Computed values

Calculations on Al3Au4 (I4/mmm) with r²SCAN yield an electron-phonon coupling parameter λep of 0.32, a Σλ_ν/λ for the three lowest phonon branches (ν = 1–3) of 56 %, a superconducting transition temperature of 0.00 K, a superconducting critical temperature Tc (anisotropic calculation) of 0.00 K, an electronic heat capacity coefficient renormalised by electron-phonon coupling of 2.9 mJ/(K² mol of formula units) and a total DOS at the Fermi level (both spins) of 0.13 per eV per atom.